Compound  Space group  Method  Result
Mn$_{2}$Na$_{3}$Cl$_{8}$  C2/m, No. 12  r2SCAN+U+rVV10  electrons per atom (filled shells, Mn 3d) 5.1; band centre from the Fermi level (filled shells, Mn 3d) -3.64 eV; electrons per atom (filled shells, Cl 3p) 5.6; band centre from the Fermi level (filled shells, Cl 3p) -2.32 eV
Hf4FeRh3  P4/mmm  r2SCAN with spin–orbit coupling  orbital moments (spins along c, Fe) 0.040 μB; orbital moments (spins along a, Fe) 0.033 μB
FeZr$_{2}$  C2/m, No. 12  r²SCAN  Curie Weiss temperature 369 K
Fm-3m K2Te(111) on Fm-3m CaF2(111)  -  r2SCAN+rVV10  work of separation 0.206 J/m²; shortest distance across 2.58 Å; interface dipole -0.383 eV
CsHgHfTe3  P-1  r2SCAN+rVV10  nearest neighbours (Hg–Hg) 2.69 Å; nearest neighbours (Hf–Te) 2.79 Å; nearest neighbours (Cs–Te) 3.68 Å
CrMoTaC  P4/nmm, No. 129  r²SCAN  volume 13.0 Å³ per atom
CoNiTlCl$_{6}$  P312, No. 149  r2SCAN+U+rVV10  magnetisation 0.10 T
AlGa$_{3}$Se$_{4}$  P6$_{3}$mc, No. 186  HSE06  calculated least direct gap 2.09 eV